Calculated properties

According to r²SCAN+rVV10, monoclinic Cu2ZnSnTe3Se in Cm has a mean phonon frequency of 128 cm-1, a Debye temperature of the mean phonon frequency of 245 K, a widest phonon gap of 0 cm-1, a zero point energy of 23.7 meV/atom and an isochoric specific heat at 298 K of 0.249 J/(g K).